NaSb (space group P21/c), electrons by HSE06 + SOC → 900 K Seebeck coefficient when doped to 1e+18 carriers per cubic centimeter -456 μV/K, 900 K Seebeck coefficient when doped to 1e+19 carriers per cubic centimeter -414 μV/K, 900 K Seebeck coefficient when doped to 1e+20 carriers per cubic centimeter -235 μV/K, 900 K Seebeck coefficient when doped to 1e+21 carriers per cubic centimeter -104 μV/K